PBEsol with the coupling to phonons run on tetragonal Au4Hf (space group #87) finished: Sommerfeld constant γ = 3.34 mJ/(mol K²)
PBEsol with the coupling to phonons run on orthorhombic Co2MoNb2Ta (space group #42) finished: Sommerfeld constant γ = 18.04 mJ/(mol K²)
PBEsol with the coupling to phonons run on rhombohedral Nb2B2C (space group #166) finished: Sommerfeld constant γ = 7.64 mJ/(mol K²)
PBEsol with the coupling to phonons run on orthorhombic TiZrN (space group #65) finished: Sommerfeld constant γ = 5.38 mJ/(mol K²)
PBEsol with the coupling to phonons run on tetragonal InNbHf2 (space group #123) finished: Sommerfeld constant γ = 13.91 mJ/(mol K²)
PBEsol with the coupling to phonons run on tetragonal Zn2KAs2 (space group #139) finished: Sommerfeld constant γ = 4.80 mJ/(mol K²)
PBEsol with the coupling to phonons run on rhombohedral Al4ScCa (space group #166) finished: Sommerfeld constant γ = 11.29 mJ/(mol K²)
PBEsol with the coupling to phonons run on orthorhombic Ga2SrSi (space group #63) finished: Sommerfeld constant γ = 3.33 mJ/(mol K²)